Calculated properties

When SrPtAsO6 [P312, No. 149] is calculated with DFT (r2SCAN), the worst-axis resistivity scaling figure of merit ρ0 × λ is 192 ×10⁻¹⁶ Ω m² and the degree of spin polarization of the current is -100 %.
When Y4InSnN [Cmcm, No. 63] is calculated with DFT (r2SCAN), the worst-axis resistivity scaling figure of merit ρ0 × λ is 184 ×10⁻¹⁶ Ω m².